tetragonal CuCo₂Hf in #123 | rVV10 | total magnetic moment: 0.71 μB/formula unit
rhombohedral Ti₄C₃P in #166 | r2SCAN | total magnetic moment: 0.00 μB/formula unit
trigonal NbIrLaO₆ in #163 | PBEsol (remark: another spin order may be lower) | total magnetic moment: 1.00 μB/formula unit
tetragonal Zn₃Cr in #139 | PBEsol (remark: other calculations of this phase find no net moment) | total magnetic moment: 2.59 μB/formula unit
defect chalcopyrite Al₂HgTe₄ | PBE | total magnetic moment: 0.00 μB/formula unit
tetragonal Ga₂Co₃Fe₃C in #99 | PBE (remark: another spin order may be lower) | total magnetic moment: 7.22 μB/formula unit
tetragonal ZnNi₂FeN in #123 | PBEsol (remark: other calculations of this phase find no net moment) | total magnetic moment: 1.22 μB/formula unit
tetragonal Sc₇GaAs₈O₃₂ in #115 | r2SCAN | total magnetic moment: 0.00 μB/formula unit
monoclinic GaPt₂Ca₂ in #15 | LDA | total magnetic moment: 0.00 μB/formula unit
orthorhombic MoYB₄ in #55 | r2SCAN+rVV10 | total magnetic moment: 0.00 μB/formula unit
Ba2Pd2Al in R-3m | r2SCAN+rVV10 | total magnetic moment: 0.77 μB/formula unit
rhombohedral Ag₃Cs₃P₂ in #166 | HSE06 | total magnetic moment: 0.00 μB/formula unit
orthorhombic Ti₂Si₅ in #59 | r2SCAN | total magnetic moment: 0.00 μB/formula unit
orthorhombic CdCu₃Ni₂Eu in #62 | PBE+U | total magnetic moment: 0.00 μB/formula unit
tetragonal CuBiOSe in #129 | r2SCAN+rVV10 | total magnetic moment: 0.00 μB/formula unit
monoclinic NiAgO₂ in #15 | r2SCAN (remark: another spin order may be lower) | total magnetic moment: 1.0 μB/formula unit